Simulation summary

Ir2CoPt (R3m), neutral Co-on-Pt antisite, 36-atom cell by r2SCAN -> density of states within about 0.4 eV of the Fermi level 1.058 states/eV per atom, spin polarisation near the Fermi level -19.48 %, net spin moment of the cell 21.46 μB, largest spin moment on one atom 2.189 μB
Hf₃Nb₂Se₉Te (P3m1, trigonal) by r²SCAN+rVV10 -> density of states within about 0.4 eV of the Fermi level 0.317 states/eV per atom
MoCuAl4 (I4/mmm), Ge substituting for Al, 1 in 16 by BEEF-vdW -> density of states within about 0.4 eV of the Fermi level 0.217 states/eV per atom
Nb₄N₅ (I4/m, tetragonal) by TASK -> density of states within about 0.4 eV of the Fermi level 0.205 states/eV per atom
Mg2RuPt9 (P4/mmm), neutral Pt vacancy (site 3 of 4), 24-atom cell by rev-vdW-DF2 -> density of states within about 0.4 eV of the Fermi level 0.972 states/eV per atom
TaCoTe₂ (P2₁/c, monoclinic), pressurized to 1.5 GPa by rev-vdW-DF2 -> density of states within about 0.4 eV of the Fermi level 0.754 states/eV per atom
ordered ZrTe₂.₅S₀.₅ (Pm, monoclinic) by rMS-RPBEl -> density of states within about 0.4 eV of the Fermi level 0.200 states/eV per atom
FePt₂ (C2/m, monoclinic) by PBEsol -> density of states within about 0.4 eV of the Fermi level 0.858 states/eV per atom, spin polarisation near the Fermi level -12.54 %, highest zone-centre vibration of the computed cell 269.6 cm⁻¹, largest spin moment on one atom 2.974 μB
TaPt₂ (I4/mmm, tetragonal) by HSE06 -> density of states within about 0.4 eV of the Fermi level 0.293 states/eV per atom, highest zone-centre vibration of the computed cell 184.5 cm⁻¹
Zr₃NiO (Cmcm, orthorhombic) by LDA -> density of states within about 0.4 eV of the Fermi level 0.711 states/eV per atom
Ti₄Co₇Ge₃Si₃ (R3m, rhombohedral), point defect Cu_Co (12-fold site), 1 out of 14 by BEEF-vdW -> density of states within about 0.4 eV of the Fermi level 0.739 states/eV per atom
ordered Ba₁.₅Ca₀.₅Ti₂O₅ (I4/mmm, tetragonal) by r²SCAN+SOC -> density of states within about 0.4 eV of the Fermi level 0.307 states/eV per atom, largest spin moment on one atom 0.237 μB, largest orbital moment on one atom, in size 0.005 μB
ordered SrAgP₀.₅Sb₀.₅ (Amm2, orthorhombic) by rev-vdW-DF2 -> density of states within about 0.4 eV of the Fermi level 0.109 states/eV per atom
InSb₂ (P6/mmm, hexagonal) by TPSS -> density of states within about 0.4 eV of the Fermi level 0.524 states/eV per atom
Sc₂Mn₂CoAl (C2/m, monoclinic) by PBEsol -> density of states within about 0.4 eV of the Fermi level 0.988 states/eV per atom, spin polarisation near the Fermi level -0.70 %, largest spin moment on one atom 0.786 μB
CsFe2Sb2 (I4/mmm) by HISS (remark: doubtful: the cells may differ in a second way, such as a distortion that only some of them made, so their differences needn't come from the stated change) -> density of states within about 0.4 eV of the Fermi level 0.292 states/eV per atom, spin polarisation near the Fermi level -18.44 %, largest spin moment on one atom 2.935 μB
HfTaN₂ (P3̄m1, trigonal), point defect Sn_Hf, 1 out of 9 by HSE12s -> density of states within about 0.4 eV of the Fermi level 0.278 states/eV per atom
V₆IrAu (Pm3̄, cubic), neutral point defect Ir_Au, 32 atoms/cell by r2SCAN -> density of states within about 0.4 eV of the Fermi level 0.947 states/eV per atom
NbCoSi (P6̄2m, hexagonal) by r2SCAN -> density of states within about 0.4 eV of the Fermi level 0.787 states/eV per atom
ReMo3S8 (Imm2) by optB88-vdW -> density of states within about 0.4 eV of the Fermi level 0.267 states/eV per atom
BaSrMgZnN (Pmmm, orthorhombic), superlattice with 1/1 periodicity by HSE06 -> density of states within about 0.4 eV of the Fermi level 0.568 states/eV per atom
Ge3Si2C (Imm2) by r²SCAN+D3(BJ)-ATM -> density of states within about 0.4 eV of the Fermi level 0.043 states/eV per atom
BaCo2As2 (Fmmm) by r2SCAN -> density of states within about 0.4 eV of the Fermi level 0.808 states/eV per atom, highest zone-centre vibration of the computed cell 298.7 cm⁻¹
Mg₃Sc₃CuGe₂ (P31m, trigonal), point defect Ga_Ge, 1 out of 6 by r2SCAN -> density of states within about 0.4 eV of the Fermi level 0.368 states/eV per atom